Simulation summary

Task: estimate the PBE result for Li4CaB2O6 (Pnnm).
Answer: volume of the unit cell (26 atoms) 265.5 Å³

Q: What does r²SCAN+D3(BJ) give for Li$_4$CaCdSn$_2$ (R-3m)?
A: The unit cell volume (hexagonal axes, Z = 3) is 464.5 Å³.